Simulation summary

Pd8Se2S in C2/m was studied in r²SCAN, where its enthalpy of formation equals -0.14 eV/atom.
RbNpSnTe3 in P2_1/m, no. 11 was studied in r2SCAN+rVV10, where its enthalpy of formation equals -1.02 eV/atom.